Task: estimate the HSE06 result for Nb2TiVS8 (Cm) (remark: another spin order may be lower).
Answer: total spin moment 2.02 μB/formula unit

Q: What does r2SCAN give for SrSb2V2O9 (Aea2)?
A: The total spin moment is 0.00 μB/formula unit.

Task: estimate the r²SCAN+U result for Ra2NiF6 (I4/mmm).
Answer: total spin moment 0.00 μB/formula unit

Q: What does r²SCAN+rVV10 give for MgPuO2(OH)4·2H2O (P-1) (remark: the magnetic order is undecided)?
A: The total spin moment is 2.00 μB/formula unit.

Task: estimate the r2SCAN result for LaNi5As3 (Cmcm).
Answer: total spin moment 0.00 μB/formula unit

Task: estimate the r²SCAN+rVV10 result for Li6MoN4 (P4_2/nmc).
Answer: total spin moment 0.00 μB/formula unit

Q: What does TASK give for CuSnO3 (copper(II) stannate) (Pnma) (remark: another spin order may be lower)?
A: The total spin moment is 1.0 μB/formula unit.

Q: What does HISS give for alpha-nickel molybdate?
A: The total spin moment is 2.00 μB/formula unit.

Task: estimate the r²SCAN+rVV10 result for Ba6NiAg2 (Amm2) (remark: the magnetic order is undecided).
Answer: total spin moment 0.71 μB/formula unit

Q: What does r2SCAN give for RbMn2S4 (P2/m)?
A: The total spin moment is 0.26 μB/formula unit.

Task: estimate the r2SCAN result for Zr9Pt11 (I4/m).
Answer: total spin moment 0.00 μB/formula unit

Task: estimate the vdW-DF result for Co2ZnSn (I4/mmm).
Answer: total spin moment 0.46 μB/formula unit

Q: What does optB86b-vdW give for La2GeI2 (R-3m)?
A: The total spin moment is 0.00 μB/formula unit.

Task: estimate the r²SCAN+rVV10 result for AgHg2GaS4 (I-42m).
Answer: total spin moment 0.00 μB/formula unit

Q: What does r2SCAN give for Ti8Sn4ON3 (P-3m1)?
A: The total spin moment is 0.00 μB/formula unit.

Q: What does PBE give for Tm2Pt2In (P4/mbm) (remark: 4f moments left out)?
A: The total spin moment is 0.00 μB/formula unit.